DFT results

| Compound | Space group | Theory | Result |
|---|---|---|---|
| In | Cmce | GGA-PBEsol | cell volume V 222.7 Å³; number of atoms in the cell 8 |
| rocksalt SnS | - | PET-OMat-S (machine-learned potential) | unit-cell volume 200.0 Å³; number of formula units Z 4; volume per atom 25.00 Å³ |
| β-AuTi3 | Pm-3n | SCAN | unit-cell volume (8 atoms) 128.7 Å³; volume per atom 16.09 Å³ |
| Zn3Al2Se6 | C2 | r²SCAN+rVV10 | volume of the conventional unit cell 513.0 Å³; number of formula units Z 2 |
| V2BaO4 | P2_1/m | r²SCAN | unit cell volume 191.0 Å³; number of atoms in the cell 14 |
| Nb8InC4 | C2/m | r²SCAN | cell volume (Z = 2) 379.6 Å³ |
| Ta2Al3N3O4 | I-4m2 | r²SCAN | cell volume V (Z = 2) 282.9 Å³ |
| Nb4TaP5 | P-6m2 | PET-OMAD-S (machine-learned potential) | unit cell volume 155.1 Å³; number of formula units Z 1 |
| PdScSi | Pnma | r²SCAN | cell volume 198.4 Å³; number of formula units Z 4 |
| Pt2HfCa | P4/mmm | r²SCAN | volume of the conventional unit cell (4 atoms) 79.76 Å³ |
| AgAuTa2 | Pmmm | WC | unit cell volume (4 atoms) 68.37 Å³ |
| AuSiP | R3m | HSE | volume of the conventional unit cell (hexagonal axes, 9 atoms) 183.6 Å³ |
| Al2Ga4InN7 | R3m | GFN1-xTB (tight binding) | unit-cell volume (hexagonal axes, 42 atoms) 561.5 Å³ |
| Ra2PoF8 | Imm2 | r²SCAN | unit-cell volume (Z = 2) 354.9 Å³; volume per atom 16.13 Å³ |
| MoCr2TaN4 | Pmm2 | SevenNet-0 (machine-learned potential) | conventional cell volume 79.46 Å³; number of atoms in the cell 8 |
| GaCuMg2Se4 | Aem2 | GGA-PBEsol | conventional cell volume 759.8 Å³; number of atoms in the cell 32; volume per atom 23.74 Å³ |
| PbHf2N | P6_3/mmc | r²SCAN | cell volume 137.9 Å³; number of atoms in the cell 8 |
| Ag3TeO4F | P-43m | optPBE-vdW | cell volume V (Z = 1) 148.4 Å³; volume per atom 16.49 Å³ |
| GaLi5Mn2 | Pbam | r²SCAN | conventional cell volume (Z = 2) 265.8 Å³ |
| Zr32BC24N7 | Pmmm | r²SCAN | unit cell volume (64 atoms) 825.0 Å³; volume per atom 12.89 Å³ |
| Ti4MoN4 | I4/m | r²SCAN | cell volume V 187.0 Å³; number of formula units Z 2 |
| TlCsI3 | Pm-3m | GGA-PBEsol | cell volume 232.9 Å³; number of atoms in the cell 5 |
| Cd2RuTa3 | P4/mmm | r²SCAN | cell volume V (Z = 1) 107.2 Å³ |
| Pt7Sc | I4/mmm | r²SCAN | unit cell volume (16 atoms) 248.8 Å³ |
| NaAlTe2 | I-42d | HSEsol | unit-cell volume 528.2 Å³; number of atoms in the cell 16; volume per atom 33.01 Å³ |
| Rb3PoF | Pm-3m | HSE | unit-cell volume 177.8 Å³; number of formula units Z 1; volume per atom 35.57 Å³ |
| cubic BaZrO3 | Pm-3m | PET-MAD-S 1.6 (machine-learned potential) | conventional cell volume (5 atoms) 74.21 Å³; volume per atom 14.84 Å³ |
| Sn4SiGe5 | R3m | GGA-PBEsol | unit cell volume (hexagonal axes) 813.2 Å³; number of formula units Z 3 |
| Ni14Co3FeY6 | R3m | GGA-PBE | conventional cell volume (hexagonal axes, Z = 3) 1040 Å³ |
| Zr2LaCd3 | P4/mmm | GGA-PBEsol | unit cell volume 134.5 Å³; number of formula units Z 1; volume per atom 22.42 Å³ |
| BiBaO3 | R-3 | r²SCAN | volume of the unit cell (hexagonal axes, 30 atoms) 549.9 Å³ |
| chalcopyrite CuBS2 | - | r²SCAN | cell volume V (16 atoms) 225.0 Å³ |